When rock-salt BaO in Fm-3m (-0.5% biaxial strain in the (001) plane) is calculated with r²SCAN, the strain energy is 0.631 meV per atom and the average in-plane normal stress (+ tensile, − compressive) is -0.750 GPa.
When Cd3ZnSe3Te in Cm (-1.5% uniaxial strain along [100]) is calculated with GGA-PBEsol, the strain energy is 0.948 meV per atom and the σ (uniaxial, tension positive) is -0.717 GPa.
We ran LAK on NiPtTi$_{2}$Si$_{2}$ in R3m (-1.2% uniaxial strain parallel to [11$\bar{2}$0]) and found that its strain energy is 1.583 meV per atom and its σ (uniaxial, tension positive) is -2.746 GPa.
We ran GGA-PBEsol on MgSiO3 post-perovskite in Cmcm (-1% uniaxial strain along [010]) and found that its strain energy is 1.103 meV per atom and its σ (uniaxial, tension positive) is -3.881 GPa.